Calculated properties

Formula; Symmetry; Case; experiment; Functional; Remark; Result
tetragonal ordered Mg0.5Zn0.5S; P-4m2; -; -; r2SCAN; -; "mass density 3.03 g/cm³; formation energy ΔEcp relative to the most competing phases 31 meV atom⁻¹; atomisation energy per atom 3.57 eV per atom"
rhombohedral NaTl(BH4)2; R-3m; -; -; r2SCAN; -; "E_above_hull 5 meV atom⁻¹; atomisation energy per atom 3.08 eV per atom; mass density 3.31 g/cm³; heat of formation with spin-orbit effects included -0.214 eV per atom"
Y4MnOSe6; P63mc; -; -; r2SCAN; -; "E_above_hull 62 meV atom⁻¹; atomisation energy per atom 5.32 eV per atom; mass density 5.71 g/cm³"
hexagonal Ti3FePd2Al3; P-62m; -; -; r2SCAN; -; total magnetic moment per atom 0.17 μB/atom
hexagonal MgCu2; P6_3/mmc; -; MgCu2 (phase not stated): density 5.8317 g/cm³ (single crystal, 80 K); r2SCAN; -; "mass density 5.97 g/cm³; formation energy ΔEcp relative to the most competing phases -54 meV atom⁻¹; atomisation energy per atom 3.29 eV per atom; density of states at the Fermi level 0.34 per eV per atom"
hexagonal Nb4C2SbP; P-6m2; -; -; r2SCAN; -; "CIE L* 79; CIE a* -4; CIE 1976 b* coordinate 4; CIELAB chroma C* 6"
trigonal W2MoTe2Se2S2; P3m1; -; -; r2SCAN+rVV10; -; "5d orbital population per W atom (occupied states) 5.1; occupied W 5d band centre relative to the VBM -3.39 eV; 4d orbital population per Mo atom (occupied states) 5.2; occupied Mo 4d band centre relative to the VBM -3.38 eV; 5s orbital population per Te atom (occupied states) 1.8; occupied Te 5s band centre relative to the VBM -11.44 eV"
wurtzite-stannite Cu2CdGeS4; Pmn21; -; -; r2SCAN; -; "Bader partial charge averaged over Cu sites 0.54 e; Bader partial charge averaged over Cd sites 0.95 e; Bader partial charge averaged over Ge sites 1.36 e; Bader partial charge averaged over S sites -0.85 e"
Y2VIr4Ge3; P-4m2; -; -; r2SCAN; -; density of states at the Fermi level with spin-orbit coupling 0.57 per eV per atom
tetragonal ordered MnCo2Si0.5Ge0.5; P4/mmm; -; -; MS0; -; total magnetic moment per atom 1.25 μB/atom
rhombohedral SrCaO2; R-3m; -; -; r2SCAN; -; "ε∞ 3.54; ε_ionic 12.3; refraction index 1.88; birefringence δ 0.000; R (below Eg) 0.094; optical polarizability 6.75 Å³ per formula unit"
cubic ordered AlSb0.25As0.75; Pm-3m; -; -; PET-OMat-S (machine-learned potential); -; average volume per atom 20.1 Å^3/atom
monoclinic In3AsS3; Cm; -; -; r2SCAN+rVV10; -; "shear modulus G 15.2 GPa; modulus of elasticity in tension 39.3 GPa; Poisson's ratio σ 0.30; mass density 4.47 g/cm³; hydrostatic bulk modulus 30.8 GPa; A^U 2.1"
rhombohedral In6AlSb7; R3m; -; -; r2SCAN50; -; calculated lowest direct band-gap energy E_dir 2.225 eV
monoclinic Sr2Ag(BO3)2; C2/m; -; -; r2SCAN shifted to the HSE06 gap; -; "refractive index extrapolated to infinite wavelength 2.27; ε∞ 5.17; birefringence Δn at long wavelengths 1.204; birefringence value (Δn) at λ = 589 nm 8.936; direct optical absorption onset E_onset at 1 μm⁻¹ 2.09 eV; calculated offset of the absorption onset above the band gap 0.03 eV"
hexagonal TiPdSi; P-62m; -; -; SCAN+rVV10; -; average volume per atom 14.5 Å^3/atom
rhombohedral CePuP2; R-3m; -; -; r2SCAN; -; average volume per atom 24.4 Å^3/atom
cristobalite-type BAsO4; I-4; interstitial As; -; HSE06; -; "(5+/3+) level relative to the valence band maximum 0.13 eV; (5+/3+) level's depth below the conduction band minimum 6.73 eV; (3+/+) level relative to the valence band maximum 2.34 eV; (3+/+) level's depth below the conduction band minimum 4.53 eV; (+/0) level relative to the valence band maximum 3.45 eV; (+/0) level's depth below the conduction band minimum 3.41 eV"
orthorhombic ordered Si0.5Ge0.5; Fmmm; (001) in-plane biaxial strain of -0.5%; -; Tersoff (force field); doubtful: it relaxed to a cell whose proportions differ from the given one's by over 8%; "ΔE vs. the undeformed cell 0.537 meV atom⁻¹; average in-plane stress (σxx + σyy)/2 (tensile > 0) -0.767 GPa"
Hg2SnBr2; R-3m; -; -; r2SCAN+rVV10; -; "minimum tin–bromine bond distance d_min 2.98 Å; closest Hg–Hg contact distance 3.15 Å"
cubic ordered Mg0.75Hg0.25Te; P-43m; -; -; r2SCANh; -; average volume per atom 33.9 Å^3/atom
Rb2TlInBr4; P2/m; -; -; r2SCAN; -; "lowest q = 0 optical phonon frequency ν_opt (minus sign if imaginary) 16.98 1/cm; average ε∞ 3.308; static refractive index n(0) averaged over directions 1.819"
SrF2 (111)/LaOS (111) interface, lattice match 2; -; -; -; r2SCAN+rVV10; -; "work of interfacial separation 0.487 J m-2; minimum interfacial distance 2.65 Å; interface dipole Δ -0.0937 eV"
monoclinic Sr2Pt2In3Sn; Cm; -; -; r2SCAN; -; compression modulus 60 GPa
KCuScF6; C2; -; -; r2SCAN; -; "minimum copper–fluorine bond distance d_min 1.92 Å; minimum scandium–fluorine bond distance d_min 1.96 Å; minimum potassium–fluorine bond distance d_min 2.64 Å"
BiCrSe3; P21/m; -; -; r2SCAN+rVV10; -; "Pugh's ductility index (B/G) 1.94; longitudinal sound velocity 3.03 km/s; shear wave velocity 1.68 km/s; mean sound velocity vm 1.87 km/s; Debye temp. 190 K; minimal lattice thermal conductivity (k_min) 0.42 W/m-K"
orthorhombic La2Rh3Ga2; Cmcm; -; -; r2SCAN; -; "volume-specific absorption cross-section σ_abs/V of a small sphere in H₂O (400–700 nm) 13 μm²/μm³; volume-specific absorption cross-section σ_abs/V of a small sphere in H₂O (700–1350 nm) 4.2 μm²/μm³"
tetragonal ordered CuIn0.5Al0.5Se2; I-4; In_Cu, 2c (0, 0.5, 0.25); -; r2SCAN with HSE06 band edges; -; "no. of unpaired electrons for defect charge +2 0.00; no. of unpaired electrons for defect charge +1 1; no. of unpaired electrons for defect charge 0 0.00"
monoclinic Rh2PtSn4; C2/m; -; -; r2SCAN; -; ΔEf -0.43 eV per atom
orthorhombic Ni3Sn; Pmmn; -; -; r2SCAN; -; "spectral width of the indefinite-permittivity range 0.00 eV; mean imaginary part of the interband dielectric function from 800 to 2500 nm 37"
triclinic ZnGeO3 (zinc metagermanate); P1; -; -; HSE06; -; calculated lowest direct bandgap 3.96 eV
tetragonal TaIr; P4/mmm; -; -; r2SCAN; -; compression modulus 296 GPa